First-principles data

CaHfPt [P4/nmm]; r2SCAN; principal EFG component V_zz at the Ca site: -1.60 ×10²¹ V/m²; EFG asymmetry (Ca): 0.00; absolute value of eQV_zz/h at the calcium nucleus: 1.58 MHz; maximum calcium nuclear quadrupole resonance (NQR) frequency: 0.338 MHz; EFG asymmetry (Hf): 0.00
ordered MgSe0.2S0.8 [I4/mmm]; r2SCAN; principal EFG component V_zz at the Se site: 1.06 ×10²¹ V/m²; EFG asymmetry (Se): 0.00
C20H36Sn2 [P-1]; r2SCAN+rVV10; principal EFG component V_zz at the Sn site: 11.4 ×10²¹ V/m²; EFG asymmetry (Sn): 0.40
Ca2NpTaN5 [Cmc2_1]; r2SCAN; principal EFG component V_zz at the Ta site: 7.66 ×10²¹ V/m²; EFG asymmetry (Ta): 0.59; absolute value of eQV_zz/h at the tantalum nucleus: 587 MHz; maximum tantalum nuclear quadrupole resonance (NQR) frequency: 121 MHz
BaCuSb [P-6m2]; r2SCAN+rVV10; principal EFG component V_zz at the Ba site: -6.93 ×10²¹ V/m²; EFG asymmetry (Ba): 0.00; absolute value of eQV_zz/h at the barium nucleus: 39.6 MHz; maximum barium nuclear quadrupole resonance (NQR) frequency: 19.8 MHz; principal EFG component V_zz at the Cu site: 9.70 ×10²¹ V/m²; EFG asymmetry (Cu): 0.00
Y2Ag3Au2 [Cmmm]; r2SCAN; principal EFG component V_zz at the Y site: 4.48 ×10²¹ V/m²; EFG asymmetry (Y): 0.19
NO3Br [P2_12_12_1]; r2SCAN+rVV10; principal EFG component V_zz at the N site: 1.59 ×10²¹ V/m²; EFG asymmetry (N): 0.84; absolute value of eQV_zz/h at the nitrogen nucleus: 0.788 MHz; maximum nitrogen nuclear quadrupole resonance (NQR) frequency: 0.757 MHz; principal EFG component V_zz at the Br site: 145 ×10²¹ V/m²; EFG asymmetry (Br): 0.02
YMgRu [P2_1/c]; r2SCAN; principal EFG component V_zz at the Y site: -5.01 ×10²¹ V/m²; EFG asymmetry (Y): 0.94; principal EFG component V_zz at the Mg site: 1.97 ×10²¹ V/m²; EFG asymmetry (Mg): 0.66; absolute value of eQV_zz/h at the magnesium nucleus: 9.49 MHz; maximum magnesium nuclear quadrupole resonance (NQR) frequency: 2.66 MHz
Li4Sc3PuS8 [R-3m]; r2SCAN; principal EFG component V_zz at the Sc site: 0.65 ×10²¹ V/m²; EFG asymmetry (Sc): 0.85; absolute value of eQV_zz/h at the scandium nucleus: 3.45 MHz; maximum scandium nuclear quadrupole resonance (NQR) frequency: 0.682 MHz
Tl2PbNpF8 [I-4m2]; r2SCAN+U; principal EFG component V_zz at the Pb site: -0.74 ×10²¹ V/m²; EFG asymmetry (Pb): 0.00; principal EFG component V_zz at the F site: 4.34 ×10²¹ V/m²; EFG asymmetry (F): 0.19
CaZn2Ga2 [I4/mmm]; r2SCAN; principal EFG component V_zz at the Ca site: 1.36 ×10²¹ V/m²; EFG asymmetry (Ca): 0.00; absolute value of eQV_zz/h at the calcium nucleus: 1.34 MHz; maximum calcium nuclear quadrupole resonance (NQR) frequency: 0.288 MHz; principal EFG component V_zz at the Zn site: -2.53 ×10²¹ V/m²; EFG asymmetry (Zn): 0.00
LuSI [Pmmn]; r2SCAN+rVV10; principal EFG component V_zz at the Lu site: 2.72 ×10²¹ V/m²; EFG asymmetry (Lu): 0.34; absolute value of eQV_zz/h at the lutetium nucleus: 229 MHz; maximum lutetium nuclear quadrupole resonance (NQR) frequency: 48.6 MHz; principal EFG component V_zz at the S site: -0.65 ×10²¹ V/m²; EFG asymmetry (S): 0.73
TbCuPb [P6_3mc]; r2SCAN; principal EFG component V_zz at the Cu site: -0.04 ×10²¹ V/m²; principal EFG component V_zz at the Pb site: 15.9 ×10²¹ V/m²; EFG asymmetry (Pb): 0.00
Na3AgO2 [Ibam]; r2SCAN; principal EFG component V_zz at the Ag site: -22.3 ×10²¹ V/m²; EFG asymmetry (Ag): 0.57; principal EFG component V_zz at the O site: 7.39 ×10²¹ V/m²; EFG asymmetry (O): 0.07; absolute value of eQV_zz/h at the oxygen nucleus: 4.57 MHz; maximum oxygen nuclear quadrupole resonance (NQR) frequency: 1.37 MHz
V2MoCr3 [Cmmm]; r2SCAN; principal EFG component V_zz at the V site: -0.23 ×10²¹ V/m²; EFG asymmetry (V): 0.34; absolute value of eQV_zz/h at the vanadium nucleus: 0.285 MHz; maximum vanadium nuclear quadrupole resonance (NQR) frequency: 0.060 MHz; principal EFG component V_zz at the Mo site: 0.53 ×10²¹ V/m²; EFG asymmetry (Mo): 0.45
CsYbCoS3 [Cmcm]; r2SCAN+rVV10; principal EFG component V_zz at the Cs site: 7.47 ×10²¹ V/m²; EFG asymmetry (Cs): 0.66; absolute value of eQV_zz/h at the cesium nucleus: 0.620 MHz; maximum cesium nuclear quadrupole resonance (NQR) frequency: 0.127 MHz; principal EFG component V_zz at the Co site: -1.63 ×10²¹ V/m²; EFG asymmetry (Co): 0.99
TaPd4Pt4 [I4/mmm]; r2SCAN; principal EFG component V_zz at the Ta site: -6.59 ×10²¹ V/m²; EFG asymmetry (Ta): 0.00; absolute value of eQV_zz/h at the tantalum nucleus: 505 MHz; maximum tantalum nuclear quadrupole resonance (NQR) frequency: 108 MHz; principal EFG component V_zz at the Pd site: 4.02 ×10²¹ V/m²; EFG asymmetry (Pd): 0.44
CeHCl5 [C2/c]; r2SCAN+rVV10; principal EFG component V_zz at the Ce site: -17.3 ×10²¹ V/m²; EFG asymmetry (Ce): 0.50; principal EFG component V_zz at the H site: 0.61 ×10²¹ V/m²; EFG asymmetry (H): 0.08; absolute value of eQV_zz/h at the hydrogen nucleus: 0.042 MHz; maximum hydrogen nuclear quadrupole resonance (NQR) frequency: 0.032 MHz
BaScSi [P4/nmm]; r2SCAN; principal EFG component V_zz at the Ba site: 2.22 ×10²¹ V/m²; EFG asymmetry (Ba): 0.00; absolute value of eQV_zz/h at the barium nucleus: 12.7 MHz; maximum barium nuclear quadrupole resonance (NQR) frequency: 6.33 MHz; principal EFG component V_zz at the Sc site: 4.25 ×10²¹ V/m²; EFG asymmetry (Sc): 0.00
Y3NiSi3 [C2/m]; r2SCAN; principal EFG component V_zz at the Ni site: -2.40 ×10²¹ V/m²; EFG asymmetry (Ni): 0.37; absolute value of eQV_zz/h at the nickel nucleus: 9.41 MHz; maximum nickel nuclear quadrupole resonance (NQR) frequency: 4.81 MHz
Yb6TeO12 [R-3]; r2SCAN; principal EFG component V_zz at the Te site: 3.19 ×10²¹ V/m²; EFG asymmetry (Te): 0.02
C4H14O8P2Zn [C2/c]; r2SCAN+rVV10; principal EFG component V_zz at the Zn site: -1.75 ×10²¹ V/m²; EFG asymmetry (Zn): 0.76; absolute value of eQV_zz/h at the zinc nucleus: 5.18 MHz; maximum zinc nuclear quadrupole resonance (NQR) frequency: 1.42 MHz; principal EFG component V_zz at the P site: -4.23 ×10²¹ V/m²; EFG asymmetry (P): 0.82
Ca6ON2F3 [C2/m]; r2SCAN; principal EFG component V_zz at the O site: -1.09 ×10²¹ V/m²; EFG asymmetry (O): 0.77; absolute value of eQV_zz/h at the oxygen nucleus: 0.673 MHz; maximum oxygen nuclear quadrupole resonance (NQR) frequency: 0.185 MHz; principal EFG component V_zz at the N site: 0.73 ×10²¹ V/m²; EFG asymmetry (N): 0.84
Cs2NaCrO4 [P2_1]; r2SCAN+U; principal EFG component V_zz at the Na site: 0.51 ×10²¹ V/m²; EFG asymmetry (Na): 0.10; absolute value of eQV_zz/h at the sodium nucleus: 1.28 MHz; maximum sodium nuclear quadrupole resonance (NQR) frequency: 0.643 MHz; principal EFG component V_zz at the Cr site: 9.30 ×10²¹ V/m²; EFG asymmetry (Cr): 0.34